Computed values

- tetragonal YMn6Au3 (P4/mmm): DFT-r2SCAN cell volume 170.7 Å³, number of formula units Z 1
- SO2 (Ima2): DFT-r2SCAN cell volume (24 atoms) 532.7 Å³
- rhombohedral Ni2CrTiO6 (R3): DFT-r2SCAN volume of the unit cell (hexagonal axes) 290.4 Å³, number of atoms in the cell 30
- ScAu2 (I4/mmm): MACE-MPA-0 (machine-learned potential) volume of the conventional unit cell 112.9 Å³, number of atoms in the cell 6
- orthorhombic KNaSe (Pnma): MACE-MPA-0 (machine-learned potential) conventional cell volume (Z = 4) 343.5 Å³, volume per atom 28.62 Å³
- Li2PdNpO6 (R3): DFT-r2SCAN unit-cell volume (hexagonal axes) 326.1 Å³, number of formula units Z 3
- trigonal Y2PTe2S (P-3m1): SevenNet-0 (machine-learned potential) (remark: doubtful: it relaxed to a cell whose proportions differ from the given one's by over 8%) volume of the conventional unit cell (6 atoms) 153.7 Å³
- monoclinic Cu(C4H4N2)(NO3)2·2H2O (C2/c): r²SCAN+rVV10 unit cell volume 915.0 Å³, number of formula units Z 4
- Gd3Pd2Tl3 (P-62m): DFT-r2SCAN unit cell volume 194.7 Å³, number of formula units Z 1, volume per atom 24.34 Å³
- B2 RhGa: DFT-r2SCAN unit cell volume (2 atoms) 27.13 Å³
- monoclinic CuAl5 (P2/m): DFT (LDA) unit-cell volume (6 atoms) 89.45 Å³
- full-Heusler LiPd2Si: DFT-r2SCAN unit cell volume 205.8 Å³, number of formula units Z 4
- rhombohedral W6Re2PtC7 (R-3m): DFT-r2SCAN volume of the unit cell (hexagonal axes) 1051 Å³, number of formula units Z 6, volume per atom 10.95 Å³
- trigonal V2C (divanadium carbide) (P-31m): DFT-r2SCAN conventional cell volume 97.23 Å³, number of atoms in the cell 9, volume per atom 10.80 Å³
- NaCaB5O6(OH)6·5H2O (P-1): r²SCAN0 unit cell volume 664.8 Å³, number of formula units Z 2, volume per atom 8.310 Å³
- HfZrWC2 (R3m): HSEsol unit cell volume (hexagonal axes, 15 atoms) 200.5 Å³